{"compound": "Ni20Ga3B6", "space_group": "Fm-3m", "method": "DFT-r2SCAN", "DOS at the Fermi level [per eV per atom]": 0.44}
{"compound": "Ca2Cu2Al", "space_group": "C2/c", "method": "DFT-r2SCAN", "unscreened Drude plasma energy [eV]": 3.87, "lowest bare plasma energy over all polarisations [eV]": 3.08, "lowest plasmon energy [eV]": 11.53, "plasmonic figure of merit −ε′/ε″ at 633 nm": 1.0, "solar absorptance of an opaque sample [%]": 29, "visible transmittance T_vis at a film thickness of 10 nm [%]": 37}
{"compound": "monolayer In2Se3-oct stacked on monolayer CdI2", "method": "r²SCAN+rVV10", "Eb [meV/Å^2]": 10.67, "d_int [Å]": 3.665, "interface dipole Δ [eV]": 0.099}
{"compound": "CsIn4Br5", "space_group": "I4/mmm", "method": "r²SCAN+rVV10", "energy above the convex hull [meV atom⁻¹]": 95, "cohesive energy Ec [eV/atom]": 2.80, "crystal density [g/cm3]": 4.36}
{"compound": "Zr6SnSb", "space_group": "Amm2", "system": "Sn-119 Mossbauer data", "method": "DFT-r2SCAN", "isomer shift at Sn nuclei (CaSnO3 or SnO2 standard) [mm/s]": 1.54, "tin quadrupole splitting Δ [mm/s]": -0.17, "tin electric field gradient (Vzz) [×10²¹ V/m²]": 1.97, "ηQ(Sn)": 0.52}
{"compound": "Ba3Rh2ZrO9", "space_group": "P63/mmc", "method": "DFT-r2SCAN", "average Bader charge of Ba [e]": 1.61, "average Bader charge of Rh [e]": 1.58, "average Bader charge of Zr [e]": 2.60, "average Bader charge of O [e]": -1.18}
{"compound": "a-SiCaBOx (Si:Ca:B = 64:28:8)", "method": "r²SCAN with HSE06's shift", "remark": "a learned potential made the glass", "theoretical Eg (Tauc) [eV]": 6.620, "real part of the refractive index at 633 nm": 1.566}
{"compound": "CsPb2InCl8", "space_group": "P-1", "method": "r²SCAN+rVV10", "⟨V_Bader⟩(Cs) [Å3]": 36.7, "⟨V_Bader⟩(Pb) [Å3]": 24.7, "⟨V_Bader⟩(In) [Å3]": 13.4, "⟨V_Bader⟩(Cl) [Å3]": 30.3}
{"compound": "CeAcVN4", "space_group": "Cmcm", "method": "DFT-r2SCAN", "average Bader charge of Ce [e]": 2.02, "average Bader charge of Ac [e]": 2.07, "average Bader charge of V [e]": 1.97, "average Bader charge of N [e]": -1.52}
{"compound": "Ga2Al2P3Sb", "space_group": "C2", "method": "PET-OMat-S (machine-learned potential)", "frequency of the lowest Γ-point optical mode (negative values denote imaginary frequencies) [1/cm]": 88.23}
{"compound": "B6P3AsSb2", "space_group": "P3m1", "method": "DFT-HSE06", "theoretical band gap [eV]": 0.82}
{"compound": "Pb2Ti3O8", "space_group": "C2/m", "method": "DFT-r2SCAN", "theoretical smallest direct gap [eV]": 2.15}